Simulation summary

Crystal & Space group & Method & Si 3p orbital occupancy per atom & Centre of gravity of the occupied Si 3p states with respect to the top of the valence band [eV] & O 2p orbital occupancy per atom & Centre of gravity of the occupied O 2p states with respect to the top of the valence band [eV] & S 3p orbital occupancy per atom & Centre of gravity of the occupied S 3p states with respect to the top of the valence band [eV] \\
\hline
Ba2In2O10SSi3 & #29 & r²SCAN & 0.9 & -4.32 & 5.2 & -2.66 & 4.9 & -0.77 \\